Computed values

CuHg$_2$GaTe$_3$S (Cm), +3.6% isotropic strain within the (001) plane by GGA-PBEsol → longest distance from Te to its first shell of neighbours 2.814 Å, strain normal to the (001) plane -4.758 %